DFT results

| Compound | Space group | System | Functional | Thermopower S with 1e+18 carriers/cm³ at 900 K [μV K⁻¹] | Thermopower S with 1e+19 carriers/cm³ at 900 K [μV K⁻¹] | Thermopower S with 1e+20 carriers/cm³ at 900 K [μV K⁻¹] |
|---|---|---|---|---|---|---|
| TlKO2 | R-3m, No. 166 | free carriers (electrons) | HSE06 with spin–orbit coupling | -495 | -300 | -127 |